DFT results

[r²SCAN+rVV10, at 0 K, by one route] MgCrO4·5H2O [P-1]: spontaneous polarisation = 0.0 μC/cm²
[r²SCAN+rVV10, at 0 K, by one route] orthorhombic Cu1 F4 K1 [Cmc21]: spontaneous polarisation = 3.9 μC/cm²